First-principles data

Crystal; Symmetry; Functional; Result
tetragonal Ga2MgTh2; P4/mbm, no. 127; r2SCAN; "unit-cell volume 251.5 Å³; number of formula units Z 2"
SnSb; P-6m2; PBE; "volume of the conventional unit cell 55.37 Å³; number of formula units Z 1; volume per atom 27.68 Å³"
defect chalcopyrite CdGa2S4; I-4; PET-MAD-S 1.6 (machine-learned potential); conventional cell volume (Z = 2) 319.6 Å³
monoclinic Zn3TlNaO4; P21/c, no. 14; r2SCAN; "unit cell volume 527.8 Å³; number of atoms in the cell 36"